DFT results

Formula; Symmetry; System; Method; Remark; Result
trigonal In4N2PSb; P3m1; -; PBEsol; without LO-TO splitting; top optical phonon 488 cm⁻¹
NaSnBrCl2; P21/m; 119Sn Mössbauer spectrum; r2SCAN+rVV10; -; "isomer shift against CaSnO3 or SnO2 (Sn) 4.00 mm/s; quadrupole splitting (Sn) 0.93 mm/s; field gradient Vzz (Sn) -10.6 ×10²¹ V/m²; field gradient's asymmetry (Sn) 0.59"
MoZn2; R-3m; on the lattice of MoPd2; LDA; -; "density of states within about 0.2 eV of the Fermi level 0.549 states/eV per atom; mean Fermi velocity 5.097 10⁵ m/s"
orthorhombic Sn6InLa3; Cmmm; -; r2SCAN; -; "absorption of a small sphere in water (400 to 700 nm) 16 μm²/μm³; absorption of a small sphere in water (700 to 1350 nm) 4.7 μm²/μm³"
tetragonal GaZn2CuSe4; I-4; -; r2SCAN; -; net moment 0.00 μB per atom
monoclinic FeSeBr7; Pc; -; r2SCAN+U+rVV10 shifted to the HSE06 gap; -; "onset of direct absorption at 1 per μm 2.76 eV; computed onset above band gap 0.01 eV; onset of direct absorption at 10 per μm 2.96 eV; direct absorption at 589 nm 0.00 per μm; efficiency of an ideal solar cell 0.5 μm thick by direct absorption 7.7 %"
Hf(P2S6)2; I41/a; -; r2SCAN; -; "electron Frohlich coupling 2.06; electron polaron binding 80 meV; electron polaron mass 3.8 m_e; mean longitudinal polar phonon 38 meV"
monoclinic CoLa4Sb; P21/m; -; r2SCAN; -; volume 31.3 Å³ per atom
orthorhombic Mo3Sc2O12; -; fluorine replacing oxygen, crystallographic site 8d, x/a = 0.17, y/b = 0.36, z/c = 0.2; r2SCAN with HSE06 band edges; further charges may be stable; "zero phonon line (hole capture at charge 0) 4.09 eV; mean phonon energy (hole capture at charge 0) 91 meV; emission peak if radiative (hole capture at charge 0) 2.97 eV"
monoclinic C8H4Cl2S8; C2/m; -; r2SCAN+rVV10; -; "plasma frequency 0.70 eV; rms Fermi velocity 1.99 ×10⁵ m/s; resistivity times mean free path 219 ×10⁻¹⁶ Ω m²; lowest plasma frequency 0.39 eV; highest plasma frequency 1.07 eV; resistivity times mean free path along best axis 106 ×10⁻¹⁶ Ω m²"
MoSb2O6; Aea2; -; r2SCAN, an upper bound; -; "depth of the polar well 46.0 meV per atom; barrier to reversing the polarisation 46.0 meV per atom"
glassy La18.18Si18.18O63.64; -; tin replacing silicon; HSE06; "this method failed its lab check; a learned potential made the glass"; "standard deviation over sites of the transition level above valence band (0/-1) 0.54 eV; standard deviation over sites of the transition level above valence band (-1/-2) 0.48 eV; standard deviation over sites of the transition level above valence band (0/-2) 0.48 eV"